Computed values

* Ac2NiMnO6 (R-3): r2SCAN+U magnetization 0.48 T
* Rb2AgFeCl6 (Fm-3m): hybrid DFT (HSE06) magnetization 0.00 T
* Rb10Li4Fe5O20 (Cmc2_1): r2SCAN+U (remark: the magnetic order is undecided) magnetization 0.18 T, E(lowest non-FM order) − E(FM) 0.0 meV per magnetic atom
* NiO (P6_3/mmc): r2SCAN+U magnetization 0.00 T, E(lowest non-FM order) − E(FM) -104 meV per magnetic atom
* Mn2Se3 (R-3m): DFT (r2SCAN) magnetization 0.86 T, absolute value of the spin polarization at EF 100 %, E(lowest non-FM order) − E(FM) 12 meV per magnetic atom
* Rb2KCoF6 (P4/m): r2SCAN+U (remark: the magnetic order is undecided) magnetization 0.00 T, E(lowest non-FM order) − E(FM) 0.0 meV per magnetic atom
* Na2OsTaO6 (P2_1/c): DFT (r2SCAN) magnetization 0.00 T
* K2WTcO6 (Fm-3m): r2SCAN+U magnetization 0.00 T
* corundum-type V2O3: r2SCAN+U magnetization 0.00 T
* ThIr3B2 (P6/mmm): r2SCAN+rVV10 magnetization 0.03 T, absolute value of the spin polarization at EF 10 %, E(lowest non-FM order) − E(FM) 5 meV per magnetic atom
* TaSeS (P6_3mc): DFT (r2SCAN) (remark: the magnetic order is undecided) magnetization 0.00 T, absolute value of the spin polarization at EF 0.0 %, E(lowest non-FM order) − E(FM) -1 meV per magnetic atom
* Ba8Mn13Pd3O40 (P-1): r2SCAN+U (remark: the magnetic order is undecided) magnetization 0.04 T, E(lowest non-FM order) − E(FM) -28 meV per magnetic atom
* Sr2ScRuO6 (P2_1/c): DFT (r2SCAN) magnetization 0.00 T
* BaScSi (P4/nmm): DFT-PBE magnetization 0.03 T, absolute value of the spin polarization at EF 4 %, E(lowest non-FM order) − E(FM) 1 meV per magnetic atom
* Na2RuNbO6 (P2_1/c): DFT (r2SCAN) magnetization 0.00 T
* CuMnF4 (C2/m): r2SCAN+U magnetization 0.63 T, E(lowest non-FM order) − E(FM) -63 meV per magnetic atom